barium molybdate (BaMoO₄) [Pnma] / DFT-r2SCAN / mean electronic permittivity 3.25
As₇Ho₂Ni₁₂ [P6̄] / DFT-r2SCAN (remark: 4f moments left out) / net moment 0.0 μB per atom